DFT results

* Sc-Ru-Au compound Sc₂RuAu (P4/mmm), (100) surface, top layer 2 Sc, then RuAu: r2SCAN meta-GGA work function 3.37 eV
* zeta′-Au₅Sn: PBEsol + spin-orbit coupling superconducting gap 0.055 meV, London penetration depth 40 nm, coherence length 2300 nm, Sommerfeld coefficient with phonon enhancement 6.4 mJ/(K² mol of formula units), states of both spins at Fermi level 0.31 per eV per atom, plasma energy 6.0 eV
* GeLuTe (P4/nmm): PET-MAD-S 1.6 (machine-learned potential) lowest optical phonon at the zone centre (negative if imaginary) 63.49 cm⁻¹
* B₁₂H₁₂K₂ (Fm3̄): r2SCAN meta-GGA computed band gap 6.12 eV
* InMnGaF₆ (indium manganese gallium fluoride) (P312), +3% biaxial strain in the (0001) plane: r2SCAN meta-GGA lowest optical phonon at the zone centre (negative if imaginary) 51.63 cm⁻¹
* ZrTa4Nb (P-3m1): r2SCAN meta-GGA electrons per atom (filled shells, Zr 4d) 3.2, band centre from the Fermi level (filled shells, Zr 4d) -1.67 eV, electrons per atom (filled shells, Ta 5d) 4.0, band centre from the Fermi level (filled shells, Ta 5d) -1.59 eV, electrons per atom (filled shells, Nb 4d) 4.3, band centre from the Fermi level (filled shells, Nb 4d) -1.60 eV
* B₈C₃Sc₂Ti₅ (P3m1): r2SCAN meta-GGA density 4.35 g/cm³, energy above competing phases 42 meV/atom, cohesive energy 6.73 eV/atom, states at Fermi level 0.22 per eV per atom
* La-Y-Ag compound La₄YAg (P4/mmm): r2SCAN meta-GGA reflectance (450 nm) 60 %, reflectance (550 nm) 63 %, reflectance (633 nm) 63 %, reflectance (650 nm) 64 %
* KCu2Se2 (I4/mmm): r2SCAN meta-GGA states at the Fermi level per eV per atom of its element (Cu 3d) 0.49, states at the Fermi level per eV per atom of its element (Se 4p) 0.75
* LuYV₂O₈ (lutetium yttrium vanadium oxide) (I4̄m2): r2SCAN shifted to the HSE06 gap refractive index at 589 nm (across c) 2.04, refractive index at 589 nm (along c) 2.22
* CuZn₂AlS₄ (copper zinc aluminum sulfide) (I4̄2m), electron carriers: r2SCAN + spin-orbit coupling highest power factor over relaxation time (300 K) 1.9 ×10¹⁰ W/(m K² s), highest power factor over relaxation time (600 K) 7.1 ×10¹⁰ W/(m K² s), highest power factor over relaxation time (900 K) 20 ×10¹⁰ W/(m K² s)
* Ti₄CuSnN₂ (titanium copper tin nitride) (P6̄m2): r2SCAN meta-GGA mean interband ε2 from 800 to 2500 nm 50
* scheelite-type GeO₄U(001) surface, 11.0 Å film: DFT (PBEsol) (remark: doubtful) work function 4.20 eV
* YAuSi (yttrium gold silicide) (P6₃/mmc): r2SCAN meta-GGA mean Bader charge (Y) 1.82 e, mean Bader charge (Au) -1.63 e, mean Bader charge (Si) -0.20 e
* Mg₂CdZn₃Se₆ (magnesium cadmium zinc selenide) (P3m1): r2SCAN meta-GGA mean electron mass 0.15 electron masses
* Cs-Rb-Ag compound Cs₂RbAg (P2₁/m), (101) surface: r2SCAN meta-GGA surface energy 0.07 J/m²